First-principles data

Os1 Si1 Zr1(001) surface (#62) | DFT (r2SCAN) | surface energy: 2.65 J/m²
Cd1 La1 Lu1 O6 Si1 (#146) | DFT (PBEsol) | formation energy: -2.79 eV per atom
Ca6 O8 Sn1 (#225), O 1s core electrons | hybrid DFT (HSE06) | binding energy from the valence band top: 525.99 eV
N6 Tb5 Zr1(131) surface (#12) | DFT (r2SCAN) | surface energy: 1.19 J/m²
LiLa2CuO2S2 (P-4m2), +0.8% biaxial strain in the (100) plane | DFT (PBEsol) (remark: without LO-TO splitting) | highest zone-center phonon: 479 cm⁻¹
trirutile-type Li₂GeF₆, O on the F site (O_F), Wyckoff 4f, x = 0.28, y = 0.28, z = 0 | r2SCAN with HSE06 band edges | emission width at 300 K (hole capture at charge -1): 0.91 eV
Ba1 Cl8 H2 Sn1 (#2) | r2SCAN+rVV10 | energy above hull: 53 meV/atom | cohesive energy: 3.17 eV/atom | density: 2.92 g/cm³ | formation energy with spin-orbit coupling: -1.433 eV/atom
I1 O1 Sc1 (#12) | r2SCAN+rVV10 | bulk over shear modulus: 1.80 | longitudinal sound speed: 3.71 km/s | transverse sound speed: 2.10 km/s | mean sound speed: 2.33 km/s | Debye temperature: 247 K | minimum lattice thermal conductivity: 0.56 W/(m K)
hexagonal La₂O₃ (#164), pair made of Ge on the La site and the O self-interstitial (Ge_La–Oᵢ) | DFT (r2SCAN) (remark: the host may rearrange around O_i(+2)) | binding energy (positive if they attract) (Ge_La(+1) + O_i(+2) → Ge_La–O_i(+3)): 0.12 eV
Co2 Ga2 Sr1 (#70) | DFT (r2SCAN) | volume: 18.7 Å³ per atom
Pb3MgSe4 (R-3m) | DFT (r2SCAN) | calculated band gap: 0.63 eV
Cu4 S16 Zr7 (#160), Mg on the Cu site (Mg_Cu), 3a (0, 0, 0.29) | hybrid DFT (HSE06) | transition level above valence band (+1/0): 1.09 eV | transition level below conduction band (+1/0): 0.00 eV
C₈H₁₄ (#14) | r2SCAN+rVV10 | mean Bader basin volume (C): 10.6 Å³ | mean Bader basin volume (H): 6.9 Å³
RbNdO2 (R-3m) | DFT (PBEsol) | formation energy: -2.64 eV per atom
O5 P1 Ta1 (#85) | DFT (r2SCAN) | bulk modulus: 101 GPa
Al1 Ca1 La2 (#123) | DFT (r2SCAN) | states at the Fermi level per eV per atom of its element (Ca 3d): 0.50 | states at the Fermi level per eV per atom of its element (La 5d): 1.09 | states at the Fermi level per eV per atom of its element (La 4f): 0.079 | states at the Fermi level per eV per atom of its element (Al 3p): 0.31
Ag1 Ba1 Ga2 Sn1 (#44) | DFT (r2SCAN) | states at Fermi level with spin-orbit coupling: 0.38 per eV per atom
N1 O2 Si1 Y1 (#63) | DFT (r2SCAN) | energy above hull: 3 meV/atom | cohesive energy: 6.73 eV/atom | density: 4.18 g/cm³
SrAl2S4 (I422), -1.6% biaxial strain in the (110) plane | PBEsol+D3(BJ) (remark: without LO-TO splitting) | highest zone-center phonon: 536 cm⁻¹
Si1 Te1 (#36), at T = 600 K | r2SCAN+rVV10 | frequency below which heat is carried in 100 nm grains (50%): 68 cm-1 | frequency below which heat is carried in 100 nm grains (90%): 253 cm-1
Ca1 La1 Pt1 Sr2 (#123) | DFT (r2SCAN) | colour CIELAB (L*): 82 | colour CIELAB (a*): -3 | colour CIELAB (b*): 20 | colour CIELAB (C*): 20
InGaO₃ (101̄2) (P6₃/mmc)/CaO (100) (Fm3̄m) | r2SCAN+rVV10 | work of separation: 1.35 J/m² | shortest distance across: 2.14 Å | interface dipole: 2.85 eV
SrTiO₃ (100) (Pm3̄m)/GaAs (100) (F4̄3m) junction, coincidence cell 2 | r2SCAN+rVV10 with HSE06 band edges (remark: this method missed its lab check) | valence offset (film less substrate): -2.67 eV | conduction offset (film less substrate): -0.64 eV; vs experiment: the interface of GaAs with SrTiO3: valence band offset = 2.5 eV (GaAs's edge is the higher, film, (001) face, 298 K, epitaxial SrTiO3 on p-GaAs(001) with Ti prelayer, XPS), conduction band offset = 0.6 eV (in size, film, oxide grown by MBE, XPS)
Ge1 Se1 (#166) | r2SCAN+rVV10 | states at the Fermi level: 0.027 per eV per atom
Hf3 N1 (#166) | DFT (r2SCAN) | density: 13.25 g/cm³ | energy above competing phases: 79 meV/atom | cohesive energy: 6.94 eV/atom | states at Fermi level: 0.83 per eV per atom
V3W4Mo4 (C2/m), (100) surface | DFT (r2SCAN) | surface energy: 3.27 J/m²
C16H10N4O2 (P-1) | r2SCAN + SOC | r2SCAN gap with the coupling: 3.23 eV
MgGeAs₂ (110) (I4̄2d)/CdSiAs₂ (110) (I4̄2d) junction | r2SCAN+rVV10 with HSE06 band edges (remark: not checked against measurements) | valence offset (film less substrate): -0.12 eV | conduction offset (film less substrate): -0.06 eV
Co3 Cr1 O6 (#146), temperature: 300 | Boltzmann equation in the hybrid HSE06 | mean width of the phonons, as a share of their frequency, at 300 K by the Boltzmann equation in HSE06: 0.34 % | share of the lattice thermal conductivity that is tunnelling between modes at 300 K by the Boltzmann equation in HSE06: 0.20 %
NaScCl4 (Pbcn), holes | r2SCAN + SOC (remark: The holes are so heavy that they may hop rather than move in bands, which the calculation assumes) | Seebeck coefficient at 300 K (doping 1e+18 per cm³): 683 μV/K | Seebeck coefficient at 300 K (doping 1e+19 per cm³): 485 μV/K | Seebeck coefficient at 300 K (doping 1e+20 per cm³): 291 μV/K | Seebeck coefficient at 300 K (doping 1e+21 per cm³): 132 μV/K
2H-WS₂, Ru on the W site (Ru_W) | r2SCAN+rVV10 with HSE06 band edges | unpaired electrons (charge +1): 1 | unpaired electrons (charge 0): 0.00 | unpaired electrons (charge -1): 1
Zr2NbAu (P4/mmm), neutral Nb vacancy, 32-atom cell | r2SCAN+D3(BJ)-ATM | density of states within about 0.4 eV of the Fermi level: 0.996 states/eV per atom